Simulation summary

When Mn₅Fe₂ in C2/c is calculated with r2SCAN, the elastic constant (C44) is 37.2 GPa, the elastic constant (C55) is 99.1 GPa, the elastic constant (C66) is 50.9 GPa, the elastic constant (C15) is 6.4 GPa, the elastic constant (C25) is 6.9 GPa and the elastic constant (C35) is -4.9 GPa.
We ran r2SCAN on beta-IrSn₄ and found that its elastic constant (C11) is 145 GPa, its elastic constant (C12) is 49.0 GPa, its elastic constant (C13) is 59.1 GPa, its elastic constant (C33) is 122 GPa, its elastic constant (C44) is 46.9 GPa and its elastic constant (C66) is 50.6 GPa.
When Ba₃In₂O₅Se in P4/mmm is calculated with r2SCAN, the elastic constant (C11) is 156 GPa, the elastic constant (C12) is 91.1 GPa, the elastic constant (C13) is 46.8 GPa, the elastic constant (C33) is 93.3 GPa, the elastic constant (C44) is 31.0 GPa and the elastic constant (C66) is 63.8 GPa.
We ran r2SCAN on La₂US₅ in Pnma and found that its elastic constant (C11) is 102 GPa, its elastic constant (C12) is 55.8 GPa, its elastic constant (C13) is 38.8 GPa, its elastic constant (C22) is 147 GPa, its elastic constant (C23) is 52.7 GPa and its elastic constant (C33) is 120 GPa.
We ran r2SCAN+U on Co₂P₅O₁₆ in P2/c and found that its elastic constant (C46) is 12.1 GPa.
When NiGa2TeO6 in C2/c is calculated with r2SCAN+U, the elastic constant (C11) is 203 GPa, the elastic constant (C12) is 105 GPa, the elastic constant (C13) is 94.4 GPa, the elastic constant (C22) is 144 GPa, the elastic constant (C23) is 61.9 GPa and the elastic constant (C33) is 237 GPa.
We ran r2SCAN+rVV10 on C₁₁H₉NO₂ in P1̄ and found that its elastic constant (C44) is 4.1 GPa, its elastic constant (C55) is 8.7 GPa, its elastic constant (C66) is 9.8 GPa, its elastic constant (C14) is -1.2 GPa, its elastic constant (C15) is 1.5 GPa and its elastic constant (C16) is 5.5 GPa.
We ran r2SCAN on FeCo₄Al₅ in P4/mmm and found that its elastic constant (C11) is 333 GPa, its elastic constant (C12) is 84.9 GPa, its elastic constant (C13) is 104 GPa, its elastic constant (C33) is 242 GPa, its elastic constant (C44) is 138 GPa and its elastic constant (C66) is 146 GPa.